Simulation summary

With r²SCAN+rVV10, we obtain for I-42d CuInS2(103) on Pnma Cs2S(100) a work of separation per unit area of 0.79 J/m^2, a shortest interfacial contact distance of 2.44 Å and an interface dipole potential of 3.31 eV.
With r²SCAN+rVV10, we obtain for P-3m1 Sc2C(01-11) on P63mc AlN(10-10) (remark: this method failed a lab check: work of separation) a work of separation per unit area of 2.33 J/m^2.
Calculations on rubidium tetrafluoroaluminate (111) covered by Cs₂PaF₇ (001) with r²SCAN+rVV10 yield a work of separation per unit area of 0.616 J/m^2, a shortest interfacial contact distance of 1.87 Å and an interface dipole potential of -1.42 eV.
Calculations on In₄Sn₃O₁₂ (001) covered by silver (110) with r²SCAN+rVV10 (remark: this method failed a lab check: work of separation) yield a work of separation per unit area of 1.23 J/m^2.